Simulation summary

When Cr7Ti6 [R-3m, #166] is calculated with DFT (r2SCAN), the unit cell volume (hexagonal axes) is 539.8 Å³ and the number of atoms in the cell is 39. We ran rev-vdW-DF2 on GaTlSeTe [R3m, #160] and found that its unit cell volume (hexagonal axes, Z = 3) is 367.6 Å³. When InCuNa2P2 [P-4m2, #115] is calculated with PET-OMat-S (machine-learned potential), the unit-cell volume (6 atoms) is 121.0 Å³. When SnGe4Si4C3 [Cm, #8] is calculated with DFT-PBE, the unit cell volume is 408.7 Å³ and the number of atoms in the cell is 24. We ran DFT (r2SCAN) on Tl5Mg4Tm [P4/m, #83] and found that its unit-cell volume is 241.5 Å³, its number of formula units Z is 1 and its volume per atom is 24.15 Å³. When RuMgSe4 [Pna21, #33] is calculated with DFT (r2SCAN), the unit cell volume is 479.3 Å³, the number of atoms in the cell is 24 and the volume per atom is 19.97 Å³. We ran MACE-MPA-0 (machine-learned potential) on Al3Cu4PtAg2 [P3m1, #156] and found that its unit cell volume (10 atoms) is 162.7 Å³ and its volume per atom is 16.27 Å³. When full-Heusler TiRu2Si is calculated with DFT (LDA), the cell volume (16 atoms) is 205.1 Å³ and the volume per atom is 12.82 Å³.